DFT results

Compound  Symmetry  Case  Method  Remark  Result
Ruddlesden-Popper Sr<sub>2</sub>ZrO<sub>4</sub>  I4/mmm, #139  conduction-band electrons  HSE06 with spin–orbit coupling  -  S at carrier concentration 1e+18 cm⁻³ and T = 900 K -619 μV/K; S at carrier concentration 1e+19 cm⁻³ and T = 900 K -420 μV/K; S at carrier concentration 1e+20 cm⁻³ and T = 900 K -223 μV/K; S at carrier concentration 1e+21 cm⁻³ and T = 900 K -53 μV/K
triclinic Ti<sub>3</sub>O<sub>5</sub>(SeO<sub>3</sub>)  P1, #1  mobile holes (h⁺)  r2SCAN with spin–orbit coupling  -  S at carrier concentration 1e+18 cm⁻³ and T = 900 K 794 μV/K; S at carrier concentration 1e+19 cm⁻³ and T = 900 K 596 μV/K; S at carrier concentration 1e+20 cm⁻³ and T = 900 K 397 μV/K; S at carrier concentration 1e+21 cm⁻³ and T = 900 K 198 μV/K
orthorhombic AgBi<sub>2</sub>InS<sub>5</sub>  Cmc2<sub>1</sub>, #36  mobile holes (h⁺)  HSE06 with spin–orbit coupling  -  S at carrier concentration 1e+18 cm⁻³ and T = 900 K 690 μV/K; S at carrier concentration 1e+19 cm⁻³ and T = 900 K 493 μV/K; S at carrier concentration 1e+20 cm⁻³ and T = 900 K 296 μV/K; S at carrier concentration 1e+21 cm⁻³ and T = 900 K 111 μV/K
tetragonal Ag<sub>4</sub>TeO<sub>5</sub>  I4/m, #87  conduction-band electrons  r2SCAN with spin–orbit coupling  The undoped crystal's own electrons and holes change the coefficient by 10 μV/K or more up to 10¹⁹ per cm³ at 300 K, up to 10¹⁹ at 600 K and up to 10²⁰ at 900 K, and the second set's often at heavier doping and lower temperature too. Those values hang on the gap, and on giving electrons and holes the same relaxation time. r2SCAN usually makes a gap too narrow. HSE06 gives these bands a gap of 0.86 eV  S at carrier concentration 1e+18 cm⁻³ and T = 900 K -110 μV/K; S at carrier concentration 1e+19 cm⁻³ and T = 900 K -112 μV/K; S at carrier concentration 1e+20 cm⁻³ and T = 900 K -120 μV/K
Ge2Sb2S5  P-3m1  electrons  r2SCAN with spin–orbit coupling  The undoped crystal's own electrons and holes change the coefficient by 10 μV/K or more up to 10²⁰ per cm³ at 300 K, up to 10²⁰ at 600 K and up to 10²¹ at 900 K, and the second set's often at heavier doping and lower temperature too. Those values hang on the overlap, and on giving electrons and holes the same relaxation time. r2SCAN can close a real gap. HSE06 gives these bands a gap of 0.07 eV  S at carrier concentration 1e+18 cm⁻³ and T = 900 K -53 μV/K; S at carrier concentration 1e+19 cm⁻³ and T = 900 K -54 μV/K; S at carrier concentration 1e+20 cm⁻³ and T = 900 K -65 μV/K; S at carrier concentration 1e+21 cm⁻³ and T = 900 K -78 μV/K
Ta2Co2AlSb  I-42d  holes  HSE06 with spin–orbit coupling  -  S at carrier concentration 1e+18 cm⁻³ and T = 900 K 733 μV/K; S at carrier concentration 1e+19 cm⁻³ and T = 900 K 561 μV/K; S at carrier concentration 1e+20 cm⁻³ and T = 900 K 366 μV/K; S at carrier concentration 1e+21 cm⁻³ and T = 900 K 191 μV/K
hexagonal HfAuGa  P-6m2, #187  conduction-band electrons  HSE06 with spin–orbit coupling  -  S at carrier concentration 1e+18 cm⁻³ and T = 900 K -14 μV/K; S at carrier concentration 1e+19 cm⁻³ and T = 900 K -14 μV/K; S at carrier concentration 1e+20 cm⁻³ and T = 900 K -15 μV/K; S at carrier concentration 1e+21 cm⁻³ and T = 900 K -21 μV/K
monoclinic Sr<sub>3</sub>Ge<sub>2</sub>N<sub>2</sub>  P2<sub>1</sub>/m, #11  conduction-band electrons  r2SCAN with spin–orbit coupling  The undoped crystal's own electrons and holes change the coefficient by 10 μV/K or more up to 10²¹ per cm³ at 300 K, up to 10²¹ at 600 K and up to 10²¹ at 900 K, and the second set's often at heavier doping and lower temperature too. Those values hang on the overlap, and on giving electrons and holes the same relaxation time. r2SCAN can close a real gap. HSE06 gives these bands no gap  S at carrier concentration 1e+18 cm⁻³ and T = 900 K -11 μV/K; S at carrier concentration 1e+19 cm⁻³ and T = 900 K -11 μV/K; S at carrier concentration 1e+20 cm⁻³ and T = 900 K -11 μV/K; S at carrier concentration 1e+21 cm⁻³ and T = 900 K -6 μV/K